Calculated properties

Task: estimate the DFT (PBEsol) result for monoclinic SnPbSi2O8 in C2/m, no. 12 (remark: without LO-TO splitting).
Answer: maximum zone-center phonon frequency (no LO-TO splitting) 795 cm^-1

Q: What does r2SCAN+SOC give for BaAuP in P63/mmc (remark: The undoped crystal's own electrons and holes change the coefficient by 10 μV/K or more up to 10²⁰ per cm³ at 300 K, up to 10²⁰ at 600 K and up to 10²⁰ at 900 K, and the second set's often at heavier doping and lower temperature too. Those values, of which some even have their sign reversed, hang on the overlap, and on giving electrons and holes the same relaxation time. r2SCAN can close a real gap)?
A: The thermopower S (undoped, a direction, 300 K) is -23 μV/K, the thermopower S (undoped, a direction, 600 K) is -26 μV/K, the thermopower S (undoped, a direction, 900 K) is -20 μV/K, the thermoelectric power of the undoped crystal parallel to the c axis at 300 K is -53 μV/K, the thermoelectric power of the undoped crystal parallel to the c axis at 600 K is -94 μV/K and the thermoelectric power of the undoped crystal parallel to the c axis at 900 K is -124 μV/K.